DFT results

(100)-oriented intermetallic SrAu3Ga4 surface (space group P4/mmm), outermost layer Au2Ga2, subsurface SrAuGa2 and, on the other side, outermost layer SrAuGa2, subsurface Au2Ga2 | DFT-r2SCAN | average surface formation energy: 0.84 J/m2 | average of the principal surface stresses (mean of both faces, tension positive): 1.5 N/m